Computed values

Q: What does diffusion Monte Carlo on cohesion (with LDA's fixed nodes, against r2SCAN) give for pyrochlore Sc2Si2O7?
A: The ΔE_coh (DMC − DFT) is -0.03 eV/atom.

Q: What does diffusion Monte Carlo on cohesion (with LDA's fixed nodes, against r2SCAN) give for NaP4N7 [C2/c, monoclinic]?
A: The ΔE_coh (DMC − DFT) is -0.01 eV/atom.

Q: What does diffusion Monte Carlo on cohesion (with LDA's fixed nodes, against r2SCAN) give for NaAlSe2 [I4/mcm]?
A: The ΔE_coh (DMC − DFT) is 0.07 eV/atom.